Calculated properties

According to r2SCAN+rVV10, VCuSe₂ in I4̄2d has a mass density of 5.22 g/cm³, a decomposition energy (negative if stable) of 178 meV atom⁻¹ and an E_coh per atom of 4.18 eV atom⁻¹.

At the r2SCAN meta-GGA level, ordered Si₀.₅Ge₀.₅ in Pmna ((001)-plane biaxial strain: -1%) shows a frequency of the lowest Γ-point optical mode (negative values denote imaginary frequencies) of 76.92 1/cm.

At the PBEsol, harmonic level, Ba2AlSbO6 in Fm-3m shows a PBEsol frequency of the lowest zone-center optical mode (imaginary given as negative) of 137 1/cm, a PBEsol maximum zone-center phonon frequency without the nonanalytic term of 713 1/cm, a PBEsol-calculated frequency of the lowest-lying cell-doubling phonon (negative for an unstable mode) of 98 1/cm, a most negative imaginary-mode wavenumber calculated with the PBEsol functional (0 if none) of 0 1/cm, a maximum lattice vibrational frequency at the PBEsol level of 713 1/cm and an average phonon frequency (PBEsol) of 318 1/cm.

According to r2SCAN meta-GGA, Pa₂SiSe in R3̄m has a mass density of 9.87 g/cm³, an E_coh per atom of 5.94 eV atom⁻¹ and a total density of states (TDOS) at EF of 0.867 per eV per atom.